Calculated properties

r²SCAN predicts that monoclinic Sr2Au2Ga (space group #15) has a mean Bader basin volume (Sr) of 20.3 Å³, a mean Bader basin volume (Au) of 31.2 Å³ and a mean Bader basin volume (Ga) of 26.4 Å³.

r2SCAN+rVV10 gives cubic GeTe (110) grown on orthorhombic AgCuS (010) a work of separation of 0.46 J/m² and a shortest distance across of 2.45 Å.

HSE06+BSE gives trigonal Cs2LiInF6 (space group #164) (+2.25% shear, axes [11-20] and [0001]) a binding energy of the lowest direct exciton of 2.288 eV, an energy of the lowest bright exciton of 5.811 eV and a refractive index at 589 nm with excitons of 1.546.

PBEsol predicts that rhombohedral Sr2AuO2Br (space group #166) has a mean electron effective mass of 0.60 m_e.

r²SCAN gives tetragonal Gd2ReO5 (space group #85) a nearest neighbours (Re–O) of 1.92 Å and a nearest neighbours (Gd–O) of 2.27 Å.

r2SCAN+rVV10 predicts that P21/m Pt6Si5(001) on R-3m PtCoO2(11-20), fit 3 has a work of separation of 2.98 J/m², a shortest distance across of 1.72 Å and a contact potential of -0.0583 eV.

r2SCAN + SOC predicts that free holes in rhombohedral lithium hexafluorophosphate (space group #148) (remark: The holes are so heavy that they may hop rather than move in bands, which the calculation assumes) has a Seebeck coefficient at 600 K (doping 1e+18 per cm³) of 943 μV/K, a Seebeck coefficient at 600 K (doping 1e+19 per cm³) of 745 μV/K, a Seebeck coefficient at 600 K (doping 1e+20 per cm³) of 546 μV/K and a Seebeck coefficient at 600 K (doping 1e+21 per cm³) of 347 μV/K.

r2SCAN+rVV10 predicts that LaYSe3 (space group Pmmn) has a volume of 27 Å³/atom.

r²SCAN predicts that monoclinic ZrTi2NiPd3As4 (space group #6) has a quadrupole coupling size (Ni) of 3.48 MHz and a highest NQR line (Ni) of 1.75 MHz.

r²SCAN gives CoCu5 (space group P4/mmm) (+2.25% uniaxial strain along [001]) a net magnetic moment of 0.3 μB/atom.

r2SCAN+rVV10 gives triclinic C21H12ClN3O (space group #2) an energy above hull of 326 meV/atom, a cohesive energy of 5.43 eV/atom and a density of 1.42 g/cm³.

r²SCAN gives hexagonal Mg2Ga2O5 (space group #194) a formation energy of -2.4 eV/atom.